DFT results

Q: What does r2SCAN give for braunite Mn7SiO12?
A: The unit cell volume is 1667 Å³, the number of formula units Z is 8 and the volume per atom is 10.42 Å³.

Task: estimate the r2SCAN result for LaNiZn (space group Pnma).
Answer: unit cell volume 233.4 Å³ and number of atoms in the cell 12

Task: estimate the r2SCAN+rVV10 result for Na2Te (space group Fm-3m).
Answer: unit cell volume 379.4 Å³ and number of atoms in the cell 12

Q: What does r2SCAN give for LiNa14 (space group P4_2/mnm, tetragonal)?
A: The unit cell volume (30 atoms) is 1106 Å³.

Q: What does HSE06 give for WHfN2 (space group P-6m2, hexagonal)?
A: The unit cell volume (Z = 1) is 49.77 Å³ and the volume per atom is 12.44 Å³.

Task: estimate the r2SCAN result for AuFeSi2 (space group R-3m, rhombohedral).
Answer: unit cell volume (hexagonal axes, Z = 3) 176.5 Å³

Q: What does r2SCAN+U give for Fe2SrSiO5 (space group P6_3, hexagonal)?
A: The unit cell volume is 723.1 Å³, the number of atoms in the cell is 54 and the volume per atom is 13.39 Å³.

Q: What does BEEF-vdW give for cyanospinel potassium zinc cyanide?
A: The unit cell volume is 2068 Å³, the number of formula units Z is 8 and the volume per atom is 23.50 Å³.

Task: estimate the LDA result for Al3Ga3P2As4 (space group P3m1, trigonal).
Answer: unit cell volume 257.3 Å³ and number of formula units Z 1

Q: What does SevenNet-0 (machine-learned potential) give for Zr4S4SeTe3 (space group Cm)?
A: The unit cell volume is 653.3 Å³ and the number of atoms in the cell is 24.

Task: estimate the LDA result for Sc2AsSe (space group R-3m, rhombohedral).
Answer: unit cell volume (hexagonal axes, Z = 3) 231.4 Å³

Q: What does MACE-MPA-0 (machine-learned potential) give for MoCaSrO4 (space group I4mm, tetragonal)?
A: The unit cell volume (14 atoms) is 199.0 Å³ and the volume per atom is 14.22 Å³.

Task: estimate the PET-OMat-S (machine-learned potential) result for NiCo8Ru2 (space group C2/m, monoclinic).
Answer: unit cell volume (Z = 2) 251.7 Å³

Task: estimate the SevenNet-0 (machine-learned potential) result for La6N2O2SeS3 (space group Cm, monoclinic).
Answer: unit cell volume (Z = 2) 655.3 Å³

Q: What does rVV10 give for Sb4Se4TeS (space group P2/m, monoclinic)?
A: The unit cell volume (10 atoms) is 286.2 Å³ and the volume per atom is 28.62 Å³.

Task: estimate the PBEsol result for Cd2Zn2HfSrSb4 (space group P2/m, monoclinic).
Answer: unit cell volume (Z = 1) 246.9 Å³